Q: What does AM05 give for CrMoNi<sub>8</sub> in P4/m?
A: The unit cell volume is 107.8 Å³, the number of formula units Z is 1 and the volume per atom is 10.78 Å³.

Task: estimate the DFT-PBE result for NbReSi<sub>4</sub> in P-1.
Answer: unit cell volume (6 atoms) 83.23 Å³

Q: What does GFN1-xTB (tight binding) give for V4NbN5 in R-3m?
A: The unit cell volume (hexagonal axes) is 239.2 Å³ and the number of formula units Z is 3.

Task: estimate the DFT-r2SCAN result for Ga3AlP2N2 in Amm2.
Answer: unit cell volume 244.7 Å³ and number of formula units Z 2